r2SCAN+rVV10 gives antimony-121 Mössbauer spectra of Ba4SbAsO (Cmcm) an isomer shift against InSb (Sb) of 1.31 mm/s, a quadrupole coupling (Sb) of 2.66 mm/s, a field gradient Vzz (Sb) of -6.08 ×10²¹ V/m² and a field gradient's asymmetry (Sb) of 0.66.

r2SCAN+rVV10 predicts that antimony-121 Mössbauer spectra of La4InSbN (Cmcm) has an isomer shift against InSb (Sb) of 1.42 mm/s, a quadrupole coupling (Sb) of 3.21 mm/s, a field gradient Vzz (Sb) of -7.31 ×10²¹ V/m² and a field gradient's asymmetry (Sb) of 0.46.

DFT (r2SCAN) gives antimony-121 Mössbauer spectra of Ti5InSb2 (I4/mcm) an isomer shift against InSb (Sb) of 2.28 mm/s, a quadrupole coupling (Sb) of -5.71 mm/s, a field gradient Vzz (Sb) of 13.0 ×10²¹ V/m² and a field gradient's asymmetry (Sb) of 0.55.

r2SCAN+rVV10 gives the 121Sb Mössbauer spectrum of Y8Ge3SbTe4 (R-3m) an isomer shift against InSb (Sb) of 1.59 mm/s, a quadrupole coupling (Sb) of -0.66 mm/s, a field gradient Vzz (Sb) of 1.51 ×10²¹ V/m² and a field gradient's asymmetry (Sb) of 0.00.

r2SCAN+rVV10 predicts that antimony-121 Mössbauer spectra of Na3Ba3SbAs2 (P-62m) has an isomer shift against InSb (Sb) of 1.27 mm/s, a quadrupole coupling (Sb) of 2.49 mm/s, a field gradient Vzz (Sb) of -5.69 ×10²¹ V/m² and a field gradient's asymmetry (Sb) of 0.00.

DFT (r2SCAN) predicts that antimony-121 Mössbauer spectra of Zr3CSbN (P-3m1) has an isomer shift against InSb (Sb) of 0.33 mm/s, a quadrupole coupling (Sb) of 8.52 mm/s, a field gradient Vzz (Sb) of -19.4 ×10²¹ V/m² and a field gradient's asymmetry (Sb) of 0.00.

r2SCAN+rVV10 predicts that antimony-121 Mössbauer spectra of AgSbS3 (R-3) has an isomer shift against InSb (Sb) of 1.95 mm/s, a quadrupole coupling (Sb) of 0.12 mm/s, a field gradient Vzz (Sb) of -0.26 ×10²¹ V/m² and a field gradient's asymmetry (Sb) of 0.00.

r2SCAN+rVV10 gives antimony-121 Mössbauer spectra of SrEuAu2Sb2 (P-3m1) an isomer shift against InSb (Sb) of 1.46 mm/s, a quadrupole coupling (Sb) of 9.92 mm/s, a field gradient Vzz (Sb) of -22.6 ×10²¹ V/m² and a field gradient's asymmetry (Sb) of 0.00.

r2SCAN+rVV10 gives antimony-121 Mössbauer spectra of ordered LaSb0.25As0.75 (Pmmm) an isomer shift against InSb (Sb) of 0.97 mm/s, a quadrupole coupling (Sb) of 0.95 mm/s, a field gradient Vzz (Sb) of -2.17 ×10²¹ V/m² and a field gradient's asymmetry (Sb) of 0.45.

r2SCAN+rVV10 predicts that antimony-121 Mössbauer spectra of Bi11Sb (Cm) has an isomer shift against InSb (Sb) of -2.40 mm/s, a quadrupole coupling (Sb) of 2.42 mm/s and a field gradient Vzz (Sb) of -5.51 ×10²¹ V/m².

r2SCAN+rVV10 predicts that antimony-121 Mössbauer spectra of SrAuSbSe3 (P21/m) has an isomer shift against InSb (Sb) of -6.14 mm/s, a quadrupole coupling (Sb) of 6.02 mm/s, a field gradient Vzz (Sb) of -13.7 ×10²¹ V/m² and a field gradient's asymmetry (Sb) of 0.15.

r2SCAN+rVV10 gives the 121Sb Mössbauer spectrum of Ba3Sr3Sb2P4 (P-62m) an isomer shift against InSb (Sb) of 0.51 mm/s, a quadrupole coupling (Sb) of -19.13 mm/s, a field gradient Vzz (Sb) of 43.6 ×10²¹ V/m² and a field gradient's asymmetry (Sb) of 0.00.